{"formula": "Si3H3OBr7·H2O", "sg": "P1, no. 1", "xc": "r2SCAN+D4", "volume of the unit cell [Å³]": 399.0, "number of atoms in the cell": 17, "volume per atom [Å³]": 23.47}